DFT results

rhombohedral PbPo<sub>2</sub>Tl<sub>2</sub> (R-3m, no. 166) / r2SCAN+rVV10 / conventional cell volume (hexagonal axes, Z = 3): 537.4 Å³
tetragonal Hg<sub>2</sub>STe (P-4m2, no. 115) / PET-OMat-S (machine-learned potential) / unit cell volume (4 atoms): 127.1 Å³ / volume per atom: 31.77 Å³